[r2SCAN] Gd3Se4O12F in P63mc, Gd-155 Moessbauer spectrometry: Gd isomer shift relative to the SmPd3 source = 0.60 mm/s, e²qQ for Gd = -3.09 mm/s, EFG tensor eigenvalue Vzz for Gd = -7.01 ×10²¹ V/m², EFG asymmetry parameter η at the Gd site = 0.67